Simulation summary

- V10Sn3Si3 (P-62m): DFT-PBEsol unit cell volume 234.9 Å³, number of atoms in the cell 16
- CdF2H6N2 (C2/m): r2SCAN+D4 volume of the conventional unit cell (22 atoms) 178.2 Å³, volume per atom 8.100 Å³
- δ-Ni3Ta: DFT-PBEsol cell volume 95.12 Å³, number of formula units Z 2
- Pb2PoTe (P4/mmm): r2SCAN+rVV10 volume of the conventional unit cell (Z = 1) 140.9 Å³
- Sn(PO4)F (Pnma): r2SCAN+rVV10 unit-cell volume (28 atoms) 350.3 Å³
- Ga3InO8Zn2 (R-3m): DFT (r2SCAN) unit-cell volume (hexagonal axes) 457.9 Å³, number of formula units Z 3
- Au3Sc2Y (P4/mmm): DFT (r2SCAN) unit-cell volume 123.1 Å³, number of atoms in the cell 6, volume per atom 20.52 Å³
- Cd4S2SeTe (P3m1): DFT-PBE volume of the conventional unit cell 235.4 Å³, number of formula units Z 1
- Cu3Pt5 (Cmmm): GAM unit-cell volume 234.5 Å³, number of atoms in the cell 16
- Te4V3 (R-3): DFT-PBEsol unit-cell volume (hexagonal axes, 42 atoms) 968.0 Å³
- B2N3Sc (Fmm2): rev-vdW-DF2 volume of the conventional unit cell 236.5 Å³, number of atoms in the cell 24, volume per atom 9.856 Å³
- AsIn2P (F-43m): DFT-PBEsol unit cell volume 1714 Å³, number of formula units Z 16